Calculated properties

rSCAN predicts that CoRu$_2$W [P4/mmm, #123] has a volume of the unit cell (4 atoms) of 52.54 Å³.

r²SCAN gives ScY$_3$H$_4$ [Fm$\bar{3}$m, #225] a volume of the unit cell of 1034 Å³ and a number of formula units Z of 8.